crystal	symmetry	method	result
CrVO5	Cc	r2SCAN+U	ρ$_{calc}$ 4.39 g/cm3; signed distance to the hull of all other phases (positive above) 121 meV atom⁻¹
TlCoF$_4$	P4/mmm	r2SCAN+U	ρ$_{calc}$ 6.03 g/cm3; signed distance to the hull of all other phases (positive above) 82 meV atom⁻¹
YbAuBi	P6$_3$mc	r2SCAN+rVV10	ρ$_{calc}$ 12.66 g/cm3; signed distance to the hull of all other phases (positive above) 56 meV atom⁻¹; cohesive energy per atom 3.61 eV atom⁻¹; total density of states (TDOS) at E$_F$ 0.25 per eV per atom
Mn$_7$Fe$_2$O$_{10}$	P2	r2SCAN+U	ρ$_{calc}$ 4.21 g/cm3